DFT results

formula  symmetry  functional  result  lab value
KFe4Sb12  Im-3  DFT (r2SCAN)  G 54 GPa; Young modulus 128 GPa  -
AgInHfS3  Cmcm  DFT (r2SCAN)  G 25.3 GPa; Young modulus 65.3 GPa; Poisson ratio 0.29; ρ 5.91 g cm⁻³; modulus of hydrostatic compression 47.2 GPa; universal elastic anisotropy index 1.2  -
HfSeS  P3m1  r2SCAN+rVV10  G 25.8 GPa; Young modulus 62.7 GPa; Poisson ratio 0.22; ρ 6.74 g cm⁻³; modulus of hydrostatic compression 28.8 GPa; universal elastic anisotropy index 4.7  -
BaLaMn2Se5  P4/mmm  r2SCAN+rVV10  G 16.8 GPa; Young modulus 45.7 GPa; Poisson ratio 0.36; ρ 5.51 g cm⁻³; modulus of hydrostatic compression 49.7 GPa; universal elastic anisotropy index 2.1  -
YHf₃N₄  P6₃/mmc, #194  DFT (r2SCAN)  G 163 GPa; Young modulus 400 GPa; Poisson ratio 0.23; ρ 11.5 g cm⁻³; modulus of hydrostatic compression 243 GPa; universal elastic anisotropy index 0.01  -
HfRuSb  F4̄3m, #216  DFT (r2SCAN)  G 51.4 GPa; Young modulus 139 GPa; Poisson ratio 0.35; ρ 10.7 g cm⁻³; modulus of hydrostatic compression 154 GPa; universal elastic anisotropy index 0.14  -
Ba₂Ag₆ZnGa  R3̄m, #166  DFT (r2SCAN)  G 15.9 GPa; Young modulus 43.4 GPa; Poisson ratio 0.36; ρ 7.06 g cm⁻³; modulus of hydrostatic compression 53.2 GPa; universal elastic anisotropy index 1.6  -
SmTh3Sn12  P4/mmm  DFT (r2SCAN)  G 27 GPa; Young modulus 73 GPa  -
MnFeSn₄  I422, #97  DFT (r2SCAN)  G 51 GPa; Young modulus 122 GPa  -
Ta₄BSe₅  C2/m, #12  DFT (r2SCAN)  G 55.1 GPa; Young modulus 133 GPa; Poisson ratio 0.21; ρ 9.58 g cm⁻³; modulus of hydrostatic compression 73.1 GPa; universal elastic anisotropy index 0.50  -
ordered Sc₁.₅Ga₀.₅N  P6₃/mmc, #194  r2SCAN+rVV10  G 103 GPa; Young modulus 248 GPa  -
Ca₂NiSi₂  C2/m, #12  DFT (r2SCAN)  G 34.4 GPa; Young modulus 87.7 GPa; Poisson ratio 0.27; ρ 3.11 g cm⁻³; modulus of hydrostatic compression 62.1 GPa; universal elastic anisotropy index 0.56  -
Y₃Pd₂In₃  Cmcm, #63  DFT (r2SCAN)  G 23 GPa; Young modulus 62 GPa  -
LaBi₃V₄O₁₆  C222, #21  DFT (r2SCAN)  G 36.3 GPa; Young modulus 98.9 GPa; Poisson ratio 0.36; ρ 5.83 g cm⁻³; modulus of hydrostatic compression 117 GPa; universal elastic anisotropy index 4.4  -
Ca₂NiGa  R3m, #160  r2SCAN+rVV10  G 7.0 GPa; Young modulus 19.6 GPa; Poisson ratio 0.39; ρ 3.23 g cm⁻³; modulus of hydrostatic compression 27.4 GPa; universal elastic anisotropy index 3.5  -
HfMn₂Si₂  I4/mmm, #139  DFT (r2SCAN)  G 91.5 GPa; Young modulus 231 GPa; Poisson ratio 0.27; ρ 8.06 g cm⁻³; modulus of hydrostatic compression 164 GPa; universal elastic anisotropy index 1.0  -
2H-CaGe₂  -  DFT (r2SCAN)  G 39.4 GPa; Young modulus 96.1 GPa; Poisson ratio 0.22; ρ 4.37 g cm⁻³; modulus of hydrostatic compression 56.8 GPa; universal elastic anisotropy index 0.05  -
Nb₄Fe₄Si₇  I4/mmm, #139  DFT (r2SCAN)  G 128 GPa; Young modulus 315 GPa  -
K₂MoO₄  C2/m, #12  DFT (r2SCAN)  G 10.7 GPa; Young modulus 28.9 GPa; Poisson ratio 0.35; ρ 3.12 g cm⁻³; modulus of hydrostatic compression 31.9 GPa; universal elastic anisotropy index 2.6  density 3.105 g/cm³ (monoclinic, X-ray powder diffraction)
SrCo₄In₂Ge₄  I4̄2m, #121  DFT (r2SCAN)  G 79.1 GPa; Young modulus 194 GPa; Poisson ratio 0.23; ρ 7.67 g cm⁻³; modulus of hydrostatic compression 120 GPa; universal elastic anisotropy index 0.15  -
Ba₃Fe₂WO₉  P6₃mc, #186  r2SCAN+U  G 62.1 GPa; Young modulus 161 GPa; Poisson ratio 0.29; ρ 6.90 g cm⁻³; modulus of hydrostatic compression 129 GPa; universal elastic anisotropy index 0.28  -
MgRhAl₅  P4/mmm, #123  DFT (r2SCAN)  G 42.3 GPa; Young modulus 111 GPa; Poisson ratio 0.31; ρ 3.70 g cm⁻³; modulus of hydrostatic compression 97.6 GPa; universal elastic anisotropy index 1.5  -
MnCrF₅  C2/c, #15  r2SCAN+U  G 37 GPa; Young modulus 96 GPa  -
Ti6GaSb  Amm2  DFT (r2SCAN)  G 53 GPa; Young modulus 139 GPa  -
CaLa₃Mn₂TiNbO₁₂  P2₁, #4  r2SCAN+U  G 69 GPa; Young modulus 179 GPa  -
Ba4AlNbO8  Cmmm  DFT (r2SCAN)  G 53.0 GPa; Young modulus 137 GPa; Poisson ratio 0.29; ρ 6.18 g cm⁻³; modulus of hydrostatic compression 110 GPa; universal elastic anisotropy index 0.39  -
Ba₃Al₂As₄  C2/c, #15  r2SCAN+rVV10  G 18.7 GPa; Young modulus 49.2 GPa; Poisson ratio 0.32; ρ 4.75 g cm⁻³; modulus of hydrostatic compression 44.3 GPa; universal elastic anisotropy index 3.3  Ba3Al2As4 (orthorhombic): density 4.909 g/cm³ (200 K, from X-ray cell)
ScAgGe  P6̄2m, #189  DFT (r2SCAN)  G 60.1 GPa; Young modulus 151 GPa; Poisson ratio 0.25; ρ 6.79 g cm⁻³; modulus of hydrostatic compression 103 GPa; universal elastic anisotropy index 0.06  -
Ti2TaAl3  Cmmm  DFT (r2SCAN)  G 82.5 GPa; Young modulus 206 GPa; Poisson ratio 0.25; ρ 6.13 g cm⁻³; modulus of hydrostatic compression 136 GPa; universal elastic anisotropy index 1.5  -
BaPdSn₂Ge  I4mm, #107  DFT (r2SCAN)  G 33.5 GPa; Young modulus 85.9 GPa; Poisson ratio 0.28; ρ 7.28 g cm⁻³; modulus of hydrostatic compression 65.8 GPa; universal elastic anisotropy index 0.05  -
C₁₂H₁₈Cu₄I₄N₄  P1̄, #2  r2SCAN+rVV10  G 9.2 GPa; Young modulus 23.9 GPa; Poisson ratio 0.30; ρ 3.33 g cm⁻³; modulus of hydrostatic compression 18.3 GPa; universal elastic anisotropy index 2.7  -
Fe₅Ir  Cmmm, #65  DFT (r2SCAN)  G 81 GPa; Young modulus 215 GPa  -